Simulation summary

compound, system, functional, binding energy of the two layers [J/m²]
Bi2Te2S, "2D form, bilayer, 180° twist, Te on top of Te", PET-MAD-S 1.6+D3(BJ) (machine-learned potential), 0.185
GeSe2, "2D form, bilayer, parallel stacking, Se over Se", PBE+D3(BJ), 0.238
InGaSeTe, "2D form, parallel-stacked bilayer, Te on top of In", MACE-MPA-0+D3(BJ) (machine-learned potential), 0.291
ZnIn2S4, "sheet, two layers, parallel, S over S", PBE+D3(BJ), 0.331
GeSb2Se4, "2D form, parallel-stacked bilayer, Se on top of Sb", LDA, 0.221
GaSe, "sheet, two layers, parallel, Se over Se", r2SCAN+D3(BJ), 0.167
WSSe, "2D form, bilayer, 180° twist, S above a hollow site", PBE+D3(BJ), 0.503
BiSbS3, "2D form, parallel-stacked bilayer, S on top of Bi", PBE+D3(BJ), 0.311
InGaSSe, "2D form, 2L, θ = 180°, S atop Ga", PBE+D3(BJ), 0.287
WS2, "2D form, bilayer, parallel stacking, S over S", optB88-vdW, 0.307
Ga2SeS, "2D form, parallel-stacked bilayer, S on top of Se", PBE+D3(BJ), 0.192
ZrNBr, "2D form, parallel-stacked bilayer, Br on top of N", PET-OMat-S+D3(BJ) (machine-learned potential), 0.305
SnSe2, "2D form, parallel-stacked bilayer, Se on top of Sn", PBE+D3(BJ), 0.297
MoTe2, "2D form, bilayer, 180° twist, Te above a hollow site", PBE+D3(BJ), 0.493
MoSSe, "2D form, bilayer, 180° twist, S above a hollow site", vdW-DF-C09, 0.466
GeSSe, "2D form, 2L, θ = 180°, S atop Ge", PET-OMat-S+D3(BJ) (machine-learned potential), 0.328
ZrS2, "2D form, 180°-twisted bilayer with S directly above non-interfacial S", SevenNet-0+D3(BJ) (machine-learned potential), 0.394
Bi2S3, "2D form, bilayer, parallel stacking, S over S", PBE+D3, 0.206
InGaS2, "2D form, parallel-stacked bilayer with S in the hollow position", PET-MAD-S 1.6+D3(BJ) (machine-learned potential), 0.302
PbHgTe2, "2D form, bilayer, parallel stacking, Te over Te", r2SCAN+D3(BJ), 0.149
Zn2PI, "2D form, 2L, θ = 180°, I atop P", PBE+D3, 0.213
WSTe, "2D form, bilayer, 180° twist, S above a hollow site", PBE+D3(BJ), 0.532
MoSe2, "2D form, bilayer, 180° twist, Se above a hollow site", PET-OMAD-S+D3(BJ) (machine-learned potential), 0.823
PbSe, "2D form, bilayer, 180° twist, Pb on top of Pb", LDA, 0.317